With r2SCAN+rVV10, we obtain for Mg2P2Se6 in R-3, rhombohedral a root-mean-square displacement of magnesium along the c axis at 298 K of 0.162 Å, an rms thermal displacement of Mg atoms normal to the c axis at 298 K of 0.108 Å, a root-mean-square displacement of phosphorus along the c axis at 298 K of 0.126 Å, an rms thermal displacement of P atoms normal to the c axis at 298 K of 0.088 Å, a root-mean-square displacement of selenium along the c axis at 298 K of 0.136 Å and an rms thermal displacement of Se atoms normal to the c axis at 298 K of 0.104 Å. Calculations on CuMoO4-III in P-1 with r2SCAN yield an average on-site IFC (Cu) of 190 N/m, an average on-site IFC (Mo) of 682 N/m and an average on-site IFC (O) of 244 N/m. With r2SCAN, we obtain for ScPd2Ge3 in I4/mmm, tetragonal a formation energy from the elements of -0.50 eV per atom. With r2SCAN+rVV10, we obtain for amorphous Si76C24 at 2.550 g/cm³ (remark: a learned potential made the glass) a Young's modulus E of 158 GPa, an average bond distance of 2.155 Å, a formation energy per atom of 0.239 eV per atom and a hydrostatic pressure of -2.4 GPa. With PET-OMat-S (machine-learned potential), we obtain for Ge3Si11 in R3m, rhombohedral (+1.6% [1-100] uniaxial strain) a lowest zone-center optical phonon frequency (negative if imaginary) of 53.15 cm-1. With r2SCAN+U, we obtain for CaZrV2O7 in C2, monoclinic a formation energy from the elements of -3.00 eV per atom. Calculations on Ge3As2Se6 in R-3m, rhombohedral with vdW-DF-cx yield a magnetic moment per atom of 0.00 μB/atom. Calculations on ZnGaON in Pca21, orthorhombic with r2SCAN yield a conduction-band Fröhlich electron–phonon coupling constant of 0.613, an electron polaron binding energy Ep of 47 meV, an electron polaron effective mass of 0.21 m_0, a Fröhlich electron-phonon coupling parameter for holes of 1.51, a hole-polaron binding energy Eb of 117 meV and an average ħω_LO of 76 meV. With r2SCAN, we obtain for Sr3CaAg in Cm, monoclinic a density ρ of 3.12 g/cc. Calculations on La2(CN2)NCl in Cmmm (at 600 K) with r2SCAN yield a heat capacity at constant volume (Cv) of 2.03 MJ/(m³ K). Calculations on SrCa5Zn6 in Cmmm with r2SCAN yield an interband imaginary permittivity ε″ at 3 eV of 5.2 and an interband imaginary permittivity ε″ at 5 eV of 3.9. With r2SCAN, we obtain for BaZrSnO5 in I-4m2 a theoretical band gap of 1.71 eV.